{"formula": "In4BAsP2Sb2", "sg": "Cm", "xc": "DFT-PBEsol", "polycrystalline longitudinal sound velocity [km/s]": 4.316, "polycrystalline shear wave velocity [km/s]": 2.369, "ΘD (elastic) [K]": 266.3}
{"formula": "Zr2HfK3Te6", "sg": "Cm", "xc": "DFT-PBEsol", "remark": "doubtful: it relaxed to a cell whose proportions differ from the given one's by over 8%", "polycrystalline longitudinal sound velocity [km/s]": 3.393, "polycrystalline shear wave velocity [km/s]": 1.913, "ΘD (elastic) [K]": 203.7}
{"formula": "PtMn2W", "sg": "P4/mmm", "xc": "DFT-PBEsol", "polycrystalline longitudinal sound velocity [km/s]": 5.617, "polycrystalline shear wave velocity [km/s]": 3.156, "ΘD (elastic) [K]": 445.5}
{"formula": "CsBeAs", "sg": "P4/nmm", "xc": "vdW-DF3-opt1", "polycrystalline longitudinal sound velocity [km/s]": 3.218, "polycrystalline shear wave velocity [km/s]": 2.034, "ΘD (elastic) [K]": 229.8}